compound & symmetry & method & result \\
\hline
MoH & P63/mmc & HSE06 & conventional cell volume 34.22 Å³; number of formula units Z 2; volume per atom 8.554 Å³ \\
CaFe$_3$C & Pm-3m, cubic & r2SCAN & unit cell volume (Z = 1) 67.00 Å³ \\